| Crystal | Symmetry | Case | Functional | Result |
|---|---|---|---|---|
| AgCuSc2O4 | P-6m2, No. 187 | - | DFT-r2SCAN | largest longitudinal e 0.03 C/m²; largest longitudinal d 0.2 pC/N; largest shear d 0.3 pC/N; size of hydrostatic d 0.0 pC/N; largest longitudinal g 1.4 mV m/N; largest thickness coupling k2 0.0 % |
| K2RuCl6 | C2/m | (100) surface, ending in Cl over K | r²SCAN+rVV10 | surface energy 0.18 J/m2 |